Simulation summary

Compound	Space group	Functional	Remark	Magnetic moment per atom [μ_B/atom]
Fe₂Pt₅Ge	Pbam, #55	DFT-r2SCAN	-	0.00
barium manganite (BaMnO₃)	P6₃mc, #186	DFT-HSE06	in its own antiferromagnetic order	0.00
orthorhombic silver rhodanide	-	DFT-r2SCAN	-	0.00
Hf₃AlN	Cmcm, #63	DFT-r2SCAN	-	0.00